DFT results

Compound  Space group  System  Method  Remark  Result
Mg3WAs3  Cmcm, no. 63  -  PET-MAD-S 1.6 (machine-learned potential)  -  lowest optical phonon at the zone centre (negative if imaginary) -87.76 cm⁻¹
Hf2Ni6B  Fm-3m, no. 225  -  PET-OMat-S (machine-learned potential)  -  lowest optical phonon at the zone centre (negative if imaginary) 41.07 cm⁻¹
BeMg2Zn2Te5  R3m, no. 160  +2.4% uniaxial strain along [1-100], other dimensions held  PBEsol  -  lowest optical phonon at the zone centre (negative if imaginary) 26.19 cm⁻¹; mean electronic relative permittivity 7.308; long-wavelength refractive index (mean over directions) 2.703
ScAgAlSn  Pmmm  on the lattice of ScAgGaSn  PBEsol  -  lowest optical phonon at the zone centre (negative if imaginary) 66.81 cm⁻¹; electron-phonon coupling constant λ 0.265; electrons' mean free path at 300 K 13.16 nm
Hf3Al2B4  R32, no. 155  -  PET-OMAD-S (machine-learned potential)  -  lowest optical phonon at the zone centre (negative if imaginary) 109.2 cm⁻¹
HfZrTiS6  P3m1, no. 156  -1.5% uniaxial strain along [11-20]  r²SCAN+D3(BJ)  -  lowest optical phonon at the zone centre (negative if imaginary) 23.21 cm⁻¹
Pb5S2Se2Te  R3m, no. 160  -  PET-OMat-S (machine-learned potential)  -  lowest optical phonon at the zone centre (negative if imaginary) 13.64 cm⁻¹
Ba2NiHg  R3m, no. 160  on the lattice of Ba2NiZn  HSE06  -  lowest optical phonon at the zone centre (negative if imaginary) 43.55 cm⁻¹
Li2Na2SeTe  P4mm, no. 99  -  PBEsol  -  lowest optical phonon at the zone centre (negative if imaginary) -141.4 cm⁻¹; mean electronic relative permittivity 5.323; long-wavelength refractive index (mean over directions) 2.307
Na2SrSnTe4  I-42m, no. 121  -  HSE06  -  lowest optical phonon at the zone centre (negative if imaginary) 50.34 cm⁻¹
Co4NiPtGa6  I4/mmm, no. 139  at 15 GPa  r2SCAN  -  lowest optical phonon at the zone centre (negative if imaginary) 85.78 cm⁻¹
Ba4Mg3  I4/mmm, no. 139  -  MACE-MPA-0 (machine-learned potential)  -  lowest optical phonon at the zone centre (negative if imaginary) 30.24 cm⁻¹
HgZnTe2  I-42d, no. 122  at 4.5 GPa  N12  -  lowest optical phonon at the zone centre (negative if imaginary) 21.20 cm⁻¹
Cd4Se3Te  R3m  -  r2SCAN  -  lowest optical phonon at the zone centre (negative if imaginary) 24.64 cm⁻¹
Nb6CN5  R32  -  PET-OMat-S (machine-learned potential)  -  lowest optical phonon at the zone centre (negative if imaginary) 196.5 cm⁻¹
WCuNi2  I-4m2, no. 119  -  EAM (force field)  doubtful: it relaxed to a cell whose proportions differ from the given one's by over 8%  lowest optical phonon at the zone centre (negative if imaginary) 124.0 cm⁻¹
rock-salt ZnO  Fm-3m  -0.5% uniaxial strain along [001]  PET-OMat-S (machine-learned potential)  -  lowest optical phonon at the zone centre (negative if imaginary) 204.0 cm⁻¹
rocksaline MgMoN2  -  +1% uniaxial strain along [0001]  r2SCAN  -  lowest optical phonon at the zone centre (negative if imaginary) 120.5 cm⁻¹; mean lattice thermal conductivity at 300 K 51.74 W/(m K); lattice thermal conductivity across the c axis at 300 K 63.55 W/(m K); lattice thermal conductivity along the c axis at 300 K 28.12 W/(m K); mean lattice thermal conductivity at 300 K with a single isotope of each element 62.60 W/(m K)
CaRu2P2  I4/mmm  -  HSE06  -  lowest optical phonon at the zone centre (negative if imaginary) 165.4 cm⁻¹
Au5Sn  R32, no. 155  -  PBEsol  -  lowest optical phonon at the zone centre (negative if imaginary) 41.68 cm⁻¹
Cu2HgSiSe4  I-42m, no. 121  -  PBEsol  -  lowest optical phonon at the zone centre (negative if imaginary) 34.38 cm⁻¹
NaGaIn2Cl6  R-3, no. 148  -  PET-MAD-S 1.6 (machine-learned potential)  -  lowest optical phonon at the zone centre (negative if imaginary) 32.93 cm⁻¹
In4GaP2Sb3  R3m, no. 160  +2% biaxial strain in the (0001) plane, other dimensions held  PBEsol  -  lowest optical phonon at the zone centre (negative if imaginary) 27.92 cm⁻¹
BaPtZn  P63/mmc, no. 194  +1% uniaxial strain along [11-20]  PET-OMat-S (machine-learned potential)  -  lowest optical phonon at the zone centre (negative if imaginary) 44.41 cm⁻¹